compound & symmetry & method & result \\
\hline
MgPd6Ag2 & P42/mnm & r2SCAN & electric field gradient (EFG) V$_{zz}$ at magnesium nuclei -0.42 ×10²¹ V/m²; (V$_{xx}$ − V$_{yy}$)/V$_{zz}$ at the Mg site 0.43; magnitude of e²qQ/h at the Mg site 2.03 MHz; max. NQR freq. (Mg) 0.589 MHz; electric field gradient (EFG) V$_{zz}$ at silver nuclei -2.66 ×10²¹ V/m²; (V$_{xx}$ − V$_{yy}$)/V$_{zz}$ at the Ag site 0.11 \\
TbPdAl & P-62m & r2SCAN & electric field gradient (EFG) V$_{zz}$ at aluminum nuclei -1.10 ×10²¹ V/m²; (V$_{xx}$ − V$_{yy}$)/V$_{zz}$ at the Al site 0.30; magnitude of e²qQ/h at the Al site 3.91 MHz; max. NQR freq. (Al) 1.15 MHz \\
FeTi$_{5}$(PO$_{4}$)$_{6}$ & P1 & r²SCAN+U & electric field gradient (EFG) V$_{zz}$ at iron nuclei -17.1 ×10²¹ V/m²; (V$_{xx}$ − V$_{yy}$)/V$_{zz}$ at the Fe site 0.44 \\
YNiRh2Si2 & Imma & r2SCAN & electric field gradient (EFG) V$_{zz}$ at yttrium nuclei -4.96 ×10²¹ V/m²; (V$_{xx}$ − V$_{yy}$)/V$_{zz}$ at the Y site 0.14; electric field gradient (EFG) V$_{zz}$ at nickel nuclei -1.40 ×10²¹ V/m²; (V$_{xx}$ − V$_{yy}$)/V$_{zz}$ at the Ni site 0.40; magnitude of e²qQ/h at the Ni site 5.48 MHz; max. NQR freq. (Ni) 2.81 MHz \\
nickel palladium germanide Ni$_{2}$PdGe$_{2}$ & Immm & r2SCAN & electric field gradient (EFG) V$_{zz}$ at nickel nuclei 2.34 ×10²¹ V/m²; (V$_{xx}$ − V$_{yy}$)/V$_{zz}$ at the Ni site 0.39; magnitude of e²qQ/h at the Ni site 9.15 MHz; max. NQR freq. (Ni) 4.69 MHz; electric field gradient (EFG) V$_{zz}$ at palladium nuclei 6.77 ×10²¹ V/m²; (V$_{xx}$ − V$_{yy}$)/V$_{zz}$ at the Pd site 0.23 \\
Sc$_{5}$FeCu$_{4}$ intermetallic & P4/mmm & r2SCAN & electric field gradient (EFG) V$_{zz}$ at iron nuclei -3.33 ×10²¹ V/m²; (V$_{xx}$ − V$_{yy}$)/V$_{zz}$ at the Fe site 0.00 \\
Sc$_{5}$GaAl$_{4}$ intermetallic & P4/mmm & r2SCAN & electric field gradient (EFG) V$_{zz}$ at gallium nuclei -0.35 ×10²¹ V/m²; (V$_{xx}$ − V$_{yy}$)/V$_{zz}$ at the Ga site 0.00; magnitude of e²qQ/h at the Ga site 1.45 MHz; max. NQR freq. (Ga) 0.725 MHz \\
calcium chromium carbide CaCr$_{4}$C$_{4}$ & I4/m & r2SCAN & electric field gradient (EFG) V$_{zz}$ at calcium nuclei 0.84 ×10²¹ V/m²; (V$_{xx}$ − V$_{yy}$)/V$_{zz}$ at the Ca site 0.00; magnitude of e²qQ/h at the Ca site 0.833 MHz; max. NQR freq. (Ca) 0.179 MHz; electric field gradient (EFG) V$_{zz}$ at chromium nuclei 1.14 ×10²¹ V/m²; (V$_{xx}$ − V$_{yy}$)/V$_{zz}$ at the Cr site 0.16 \\
Sr8Ag2Si & Cm & r2SCAN & electric field gradient (EFG) V$_{zz}$ at silver nuclei -6.81 ×10²¹ V/m²; (V$_{xx}$ − V$_{yy}$)/V$_{zz}$ at the Ag site 0.91; electric field gradient (EFG) V$_{zz}$ at silicon nuclei 1.03 ×10²¹ V/m²; (V$_{xx}$ − V$_{yy}$)/V$_{zz}$ at the Si site 0.37 \\
vacancy-ordered double perovskite Rb2HfCl6 & Fm-3m & r²SCAN+rVV10 & electric field gradient (EFG) V$_{zz}$ at rubidium nuclei 0.00 ×10²¹ V/m²; electric field gradient (EFG) V$_{zz}$ at hafnium nuclei 0.00 ×10²¹ V/m²; electric field gradient (EFG) V$_{zz}$ at chlorine nuclei 4.57 ×10²¹ V/m²; (V$_{xx}$ − V$_{yy}$)/V$_{zz}$ at the Cl site 0.00; magnitude of e²qQ/h at the Cl site 9.02 MHz; max. NQR freq. (Cl) 4.51 MHz \\
C3H9F5OSiTe & P21/c & r²SCAN+rVV10 & electric field gradient (EFG) V$_{zz}$ at tellurium nuclei -11.7 ×10²¹ V/m²; (V$_{xx}$ − V$_{yy}$)/V$_{zz}$ at the Te site 0.22 \\
RaPb$_{2}$(CO$_{3}$)$_{2}$F$_{2}$ & R$\bar{3}$m & r²SCAN+rVV10 & electric field gradient (EFG) V$_{zz}$ at radium nuclei -13.9 ×10²¹ V/m²; (V$_{xx}$ − V$_{yy}$)/V$_{zz}$ at the Ra site 0.00; electric field gradient (EFG) V$_{zz}$ at lead nuclei -16.4 ×10²¹ V/m²; (V$_{xx}$ − V$_{yy}$)/V$_{zz}$ at the Pb site 0.00; electric field gradient (EFG) V$_{zz}$ at carbon nuclei 3.02 ×10²¹ V/m²; (V$_{xx}$ − V$_{yy}$)/V$_{zz}$ at the C site 0.00 \\
magnesium tin chloride Mg$_{2}$SnCl$_{6}$ & P$\bar{3}$1m & r²SCAN+rVV10 & electric field gradient (EFG) V$_{zz}$ at chlorine nuclei -7.59 ×10²¹ V/m²; (V$_{xx}$ − V$_{yy}$)/V$_{zz}$ at the Cl site 0.68; magnitude of e²qQ/h at the Cl site 15.0 MHz; max. NQR freq. (Cl) 8.06 MHz \\
ScZnIn2 & Cmcm & r2SCAN & electric field gradient (EFG) V$_{zz}$ at scandium nuclei 1.52 ×10²¹ V/m²; (V$_{xx}$ − V$_{yy}$)/V$_{zz}$ at the Sc site 0.52; magnitude of e²qQ/h at the Sc site 8.09 MHz; max. NQR freq. (Sc) 1.69 MHz; electric field gradient (EFG) V$_{zz}$ at zinc nuclei 1.64 ×10²¹ V/m²; (V$_{xx}$ − V$_{yy}$)/V$_{zz}$ at the Zn site 0.94 \\
TmAgPb intermetallic & P$\bar{6}$2m & r2SCAN & electric field gradient (EFG) V$_{zz}$ at silver nuclei -0.80 ×10²¹ V/m²; (V$_{xx}$ − V$_{yy}$)/V$_{zz}$ at the Ag site 0.09 \\
Nb6VGa & Pm-3 & r2SCAN & electric field gradient (EFG) V$_{zz}$ at niobium nuclei 14.1 ×10²¹ V/m²; (V$_{xx}$ − V$_{yy}$)/V$_{zz}$ at the Nb site 0.59; magnitude of e²qQ/h at the Nb site 109 MHz; max. NQR freq. (Nb) 17.6 MHz; electric field gradient (EFG) V$_{zz}$ at vanadium nuclei 0.00 ×10²¹ V/m²; electric field gradient (EFG) V$_{zz}$ at gallium nuclei 0.00 ×10²¹ V/m² \\